DFT (r2SCAN) run on sodium beryllium fluoride (NaBeF3) in No. 9 finished: electronic part of the relative permittivity (εel) = 1.75
DFT (r2SCAN) run on K2NbSbO6 in No. 166 finished: electronic part of the relative permittivity (εel) = 4.68, lowest Γ-point optical vibrational wavenumber = 126 cm^-1, ω_max(Γ) with LO–TO splitting = 875 cm^-1, mean wavenumber of the polar vibrational modes = 143 cm^-1